## monoclinic Fe1 O4 Os1 (P2/c)
r2SCAN+U results
spontaneous magnetization: 0.37 T
min(E_non-FM) − EFM: -348 meV per magnetic atom

## trigonal Fe1 H8 Pu1 Zn2 (P-3m1)
r2SCAN results
spontaneous magnetization: 0.71 T
spin polarization P at the Fermi energy: 100 %